Simulation summary

Task: estimate the DFT (PBEsol) result for orthorhombic P$_2$SSc$_3$ (Immm, no. 71).
Answer: phonon-limited resistivity at 300 K along the best direction 12.81 μΩ cm, ratio of the highest to the lowest resistivity by direction 1.06, phonon-limited resistivity at 77 K by Ziman's formula 1.03 μΩ cm, rise of the phonon-limited resistivity with temperature at 300 K 0.411 % per K, Drude lifetime of the electrons at 300 K 18.0 fs and plasma energy in PBEsol 4.52 eV

Q: What does r2SCAN meta-GGA give for Sr2AgIn4Al3 (P-4m2)?
A: The field gradient Vzz (Sr) is 1.91 ×10²¹ V/m², the field gradient's asymmetry (Sr) is 0.80, the quadrupole coupling size (Sr) is 14.1 MHz, the highest NQR line (Sr) is 2.22 MHz, the field gradient Vzz (Ag) is -3.71 ×10²¹ V/m² and the field gradient's asymmetry (Ag) is 0.00.